At the DFT (r2SCAN) level, BaPb2Te3 in Immm shows a unit-cell volume of 456.3 Å³ and a number of atoms in the cell of 12.

According to DFT (r2SCAN), Fe2GeTi in P4/mmm has a unit cell volume of 54.08 Å³ and a number of formula units Z of 1.